DFT results

[DFT (r2SCAN)] CsRb₂Ho(PO₄)₂ (P3̄m1) (remark: 4f moments left out): total magnetic moment per atom = 0.0 μ_B/atom
[DFT (r2SCAN)] KMn(SeO4)2 (P-1): total magnetic moment per atom = 0.0 μ_B/atom
[r2SCAN+rVV10] Mn₂HgSn (C2/m): total magnetic moment per atom = 0.0 μ_B/atom
[DFT (r2SCAN)] Ba2La3Ti3NbO15 (P3c1): total magnetic moment per atom = 0.0 μ_B/atom
[r2SCAN+rVV10] Sc2GeTe (R3m): total magnetic moment per atom = 0.0 μ_B/atom
[DFT (r2SCAN)] SrMn₂SiGe (Cmcm): total magnetic moment per atom = 1.6 μ_B/atom
[r2SCAN+rVV10] Sr₂FeIr (R3m): total magnetic moment per atom = 0.0 μ_B/atom
[DFT (r2SCAN)] Sc₂RuCu (P4/mmm): total magnetic moment per atom = 0.0 μ_B/atom